Computed values

r2SCAN meta-GGA gives Ga4SbPBi2 in I-4, tetragonal a unit-cell volume of 444.5 Å³ and a number of formula units Z of 2.

rVV10 predicts that PN2Cl5 in P1 has a volume of the unit cell of 204.5 Å³, a number of atoms in the cell of 8 and a volume per atom of 25.56 Å³.

PET-MAD-S 1.6 (machine-learned potential) gives GaN a volume of the conventional unit cell (4 atoms) of 45.48 Å³.

GGA-PBEsol predicts that Sc2Zr5O13 in R3, rhombohedral has a volume of the unit cell (hexagonal axes) of 1357 Å³ and a number of atoms in the cell of 120.

GGA-PBEsol predicts that Mg2AsP3 in C2 has a unit cell volume (12 atoms) of 260.7 Å³.

GGA-PBEsol predicts that TaSbO in P21/c, monoclinic has a volume of the unit cell of 209.2 Å³ and a number of formula units Z of 4.

GGA-PBEsol predicts that IrPb in Cmcm, orthorhombic has a unit cell volume of 165.7 Å³ and a number of atoms in the cell of 8.

rVV10 predicts that rock-salt HfC in Fm-3m has a volume of the conventional unit cell of 102.4 Å³ and a number of atoms in the cell of 8.

r2SCAN meta-GGA gives La2RuSe in R-3m, rhombohedral a cell volume (hexagonal axes) of 332.6 Å³ and a number of formula units Z of 3.

HSE06 hybrid DFT predicts that AgCuAl2O4 in P-6m2 has a volume of the unit cell (Z = 1) of 83.92 Å³ and a volume per atom of 10.49 Å³.

r2SCAN meta-GGA gives Fe4Ni5Al10 in I4/m, tetragonal a unit cell volume of 466.6 Å³ and a number of formula units Z of 2.

GGA-PBEsol predicts that Ta2NbN3 in P-6, hexagonal has a volume of the unit cell (Z = 1) of 67.38 Å³.